With DFT (LDA), we obtain for InAlTe2 (R-3m) a conventional cell volume (hexagonal axes) of 323.9 Å³ and a number of formula units Z of 3.

With r²SCAN+U, we obtain for Ra$_2$PuSnO$_6$ (Fm$\bar{3}$m, no. 225) a conventional cell volume of 642.0 Å³, a number of atoms in the cell of 40 and a volume per atom of 16.05 Å³.

With DFT-PBE, we obtain for rock salt strontium selenide (Fm$\bar{3}$m, no. 225) a conventional cell volume (Z = 4) of 250.2 Å³ and a volume per atom of 31.28 Å³.

Calculations on Ba$_2$Au$_6$GaBi (C2/m, no. 12) with DFT-r2SCAN yield a conventional cell volume (20 atoms) of 529.2 Å³ and a volume per atom of 26.46 Å³.